Formula, Space group, Method, Result
CsBa₂Bi₂O₇, I4/mmm, PBEsol, shear modulus 52 GPa; Young's modulus 132 GPa
TiTa₂Mn, P4/mmm, r2SCAN, shear modulus 85.0 GPa; Young's modulus 222 GPa; Poisson ratio 0.31; density 12.2 g/cm³; hydrostatic bulk modulus 189 GPa; universal anisotropy index 0.46